When an orthorhombic BaZnAl(0 1 0) slab [Cmcm, #63] (outermost layer Ba, subsurface Zn) is calculated with r²SCAN+rVV10, the cleavage energy is 27.5 meV Å⁻² and the scalar surface stress ½ Tr f (positive if tensile) is 0.0 N/m.
When a rhombohedral Zr2PSe2(0001) slab [R-3m, #166] (outermost layer Se, subsurface Zr) is calculated with r²SCAN+rVV10, the cleavage energy is 23.2 meV Å⁻² and the scalar surface stress ½ Tr f (positive if tensile) is 0.0 N/m.